DFT results

At the r2SCAN with HSE06 band edges level, the point defect Al(Zn) in tetragonal MoZnSr2O6 (remark: further charges may be stable) shows a zero-phonon line energy E_ZPL for capture of a hole by the defect with charge 0 of 3.11 eV, a lattice reorganization energy λ (h⁺ capture, initial q = 0) of 0.75 eV, an average phonon energy for hole capture in charge state 0 of 75 meV, a lower bound on the Huang–Rhys factor S for hole capture in charge state 0 of 10.0, a classical barrier for nonradiative hole capture in charge state 0 of 1.88 eV and a vertical emission energy for radiative hole capture by the 0 state of 2.37 eV.
According to r2SCAN, PbCuLa in P63/mmc (remark: metallic, and in good metals electrons carry most of the heat) has a bulk/shear modulus ratio of 1.66, a longitudinal wave velocity of 3.69 km/s, a transverse elastic wave velocity vt of 2.14 km/s, an average elastic wave velocity vm of 2.37 km/s, a Debye temperature of 239 K and a minimum lattice contribution to the thermal conductivity of 0.51 W/mK.
According to r2SCAN+rVV10, Tl(0001) on MoN(0001) (δ-MoN structure) has a work of separation (WoS) of 1.45 J/m², an adhesion energy Wad (capped at twice the metal's surface energy) of 0.94 J/m², a contact angle of 0 deg and an equilibrium interface separation deq of 1.88 angstrom.
According to r2SCAN, InZr3N in Cmcm has a mean imaginary dielectric constant ε₂ due to interband transitions at wavelengths of 800 to 2500 nm of 23.
According to r2SCAN+rVV10, BiSb2Te3 in P-3m1 (remark: metallic, and in good metals electrons carry most of the heat) has a bulk/shear modulus ratio of 1.57, a longitudinal wave velocity of 2.95 km/s, a transverse elastic wave velocity vt of 1.73 km/s, an average elastic wave velocity vm of 1.92 km/s, a Debye temperature of 178 K and a minimum lattice contribution to the thermal conductivity of 0.35 W/mK.
According to r2SCAN, fcc nickel (ISPIN = 1) has a theoretical density of 9.38 g cm⁻³, an E_coh of 4.53 eV/atom and a total density of states (TDOS) at EF of 3.422 per eV per atom. Experiment gives Ni (Fm-3m) a density of 8.85 g/cm³ (99.5% pure) and a cohesive energy of 102.7 kcal/mol (heat of atomization).
According to r2SCAN with HSE06 band edges, the point defect H(i) in SmSeO3Cl in Pnma has a zero-phonon line energy E_ZPL for capture of a hole by the defect with charge 0 of 3.51 eV, a lattice reorganization energy λ (h⁺ capture, initial q = 0) of 1.87 eV, an average phonon energy for hole capture in charge state 0 of 43 meV, a lower bound on the Huang–Rhys factor S for hole capture in charge state 0 of 43.2, a classical barrier for nonradiative hole capture in charge state 0 of 0.36 eV and a vertical emission energy for radiative hole capture by the 0 state of 1.65 eV.
At the r2SCAN + spin-orbit coupling level, CB electrons in BaZrAs2O8 in C2/m shows a Seebeck coefficient at room temperature and a carrier concentration of 1e+18 cm⁻³ of -572 μV/K, a Seebeck coefficient at room temperature and a carrier concentration of 1e+19 cm⁻³ of -374 μV/K, a Seebeck coefficient at room temperature and a carrier concentration of 1e+20 cm⁻³ of -177 μV/K and a Seebeck coefficient at room temperature and a carrier concentration of 1e+21 cm⁻³ of -29 μV/K.
At the SevenNet-0 (machine-learned potential) level, FeSi-type ruthenium monosilicide (+2.25% biaxial strain parallel to (001)) shows an elastic strain energy of 6.172 meV atom⁻¹ and a mean in-plane stress σ∥ (positive = tensile) of 3.415 GPa.
At the r2SCAN level, Sn2YCa in Pmc21 shows a bare conduction-electron plasma energy Ep of 3.11 eV, a minimum unscreened ħω_p over polarizations of 2.04 eV, a ħω of the lowest plasmon of 12.90 eV, a solar absorptivity of the opaque material of 53 %, a VLT (10 nm film) of 29 % and a hyperbolic bandwidth of 0.00 eV.
According to r2SCAN, a random solid solution of ScCo0.75Pt0.25Si in Pnma has a formation energy from the elements of -0.9 eV/atom.
At the HSE06 level, a two-dimensional (2D) nanosheet of CrSnInF6 in P3 (1 monolayer) shows a magnetic moment per atom of 0.3 μ_B/atom.
According to Stillinger-Weber (force field), ZnHgCd2Se4 in Cm (+1.6% biaxial strain parallel to (001)) has a lowest optical phonon frequency at Γ (imaginary shown as negative) of 61.73 cm-1.
According to HSE06, the point defect Nb(Sc) in Nb3Sc11O24 in P1 (1a (0.18, 0.36, 0.88)) (remark: further charges may be stable) has a (2+/+) charge transition level above the VBM of 3.73 eV, a (2+/+) charge transition level below the CBM of 1.07 eV and a (+/0) charge transition level above the VBM of 4.22 eV.
At the r2SCAN level, sodium dimolybdate (Na2Mo2O7) in Cmce (T = 300 K) shows an a-axis lattice thermal conductivity of a single 100 nm grain of 2.3 W/mK, a lattice thermal conductivity along the b axis within a single 100 nm grain of 1.1 W/mK and a κL along c in a single 100 nm grain of 1.0 W/mK.
According to r2SCAN, ZnAu4Ba5 in P4/mmm has a C11 of 55.9 GPa, a C12 of 22.1 GPa, a C13 of 22.2 GPa, a C33 of 53.7 GPa, a C44 of 13.3 GPa and a C66 of 14.6 GPa.